[r2SCAN+rVV10] Tl₃W₂Cl₉ [R3m, no. 160]: theoretical density = 6.14 g cm⁻³, energy above the lowest-energy combination of other phases = 36 meV/atom, E_coh per atom = 3.68 eV atom⁻¹
[r²SCAN] KIrGe (010) surface [Cmcm, no. 63]: E_vac − E_F = 1.7 eV
[PBE] Ta₂Mo₃B₄ [Pmmn, no. 59], no spin: E_form = -0.6 eV atom⁻¹
[PBE+D3(BJ)] HfPt₂Se₆ [C2/m, no. 12], two-dimensional structure, 2 layers: cleavage energy E_cl = 0.4 J/m^2
[r²SCAN] Cs₂FeAuF₆ [Fm3̄m, no. 225]: theoretical minimum direct energy gap = 1.35 eV
[r2SCAN] ZnTe, doped with 10^19.1 cm⁻³ P, grown at 1000 °C with anion share 0.27 (remark: in holes, at the solubility limit): log10 of the maximum achievable doping in cm⁻³ = 20.39
[r2SCAN+rVV10] CuMnSeI [P3m1, no. 156]: max. atomic moment = 4.17 Bohr magnetons, volume magnetization μ_0M = 0.00 T, energy by which FM order is favored over the best competing order = -104 meV per magnetic atom
[anisotropic Eliashberg theory in r2SCAN] MoRh₂Zn [P4/mmm, no. 123]: anisotropic Migdal–Eliashberg critical temperature T_c calculated with r²SCAN = 3.4 K
[r²SCAN] EuPS₃ [P2₁/c, no. 14]: theoretical density = 3.97 g cm⁻³, energy above the lowest-energy combination of other phases = -63 meV/atom, E_coh per atom = 4.18 eV atom⁻¹
[r2SCAN+U] Li₇Fe₆O₁₂F [R3̄, no. 148]: max. atomic moment = 3.94 Bohr magnetons, volume magnetization μ_0M = 0.00 T, energy by which FM order is favored over the best competing order = -84.7 meV per magnetic atom
[rev-vdW-DF2] ZrNF [P3m1, no. 156]: E_form = -2.3 eV atom⁻¹
[r²SCAN] Sr₂Mn₃AsP₃ [Imm2, no. 44]: max. atomic moment = 3.67 Bohr magnetons, volume magnetization μ_0M = 0.00 T, energy by which FM order is favored over the best competing order = -486 meV per magnetic atom